First-principles data

| crystal | space group | system | method | remark | result |
|---|---|---|---|---|---|
| C5H10N2O6 | P21, No. 4 | at 4 GPa | HSE06+D3(BJ) | doubtful: the cell isn't fully relaxed | calculated smallest direct gap 6.551 eV |
| D8m W5Si3 | - | - | RPBE | - | adsorption energy of C by RPBE 1.07 eV |
| Mo3Pt2Cu3 | R32, No. 155 | - | MACE-MPA-0 (machine-learned potential) | - | bulk modulus 240 GPa |
| Ca3LaZn8 | P3m1, No. 156 | - | r2SCAN | - | interband ε2 (3 eV) 7.0; interband ε2 (5 eV) 6.0 |
| Sc2Hf2BiSb | I4mm, No. 107 | - | r2SCAN | - | lowest optical phonon at the zone centre (negative if imaginary) 74.24 cm⁻¹ |
| Ba4PuRu3O12 | R-3m, No. 166 | - | HSE06 | - | calculated band gap 0.9 eV |
| Zr2CuBi3 | P-4m2, No. 115 | - | r2SCAN | - | shear modulus 40.7 GPa; Young's modulus 105 GPa; Poisson ratio 0.29; density 10.1 g/cm³; hydrostatic bulk modulus 84.9 GPa; universal anisotropy index 0.57 |
| ilmenite-type NaNbO3 | R-3, No. 148 | - | r2SCAN | - | mean Bader basin volume (Na) 8.3 Å³; mean Bader basin volume (Nb) 9.3 Å³; mean Bader basin volume (O) 15.5 Å³ |